First-principles data

HISS gives Ta4Mo in R-3m a lowest zone-centre optic mode frequency (negative when imaginary) of 119.7 cm-1.
r2SCAN+rVV10 predicts that CuTeSe3 in P-1 has a nearest-neighbour Cu–Se distance of 2.38 Å and a nearest-neighbour Te–Se distance of 2.51 Å.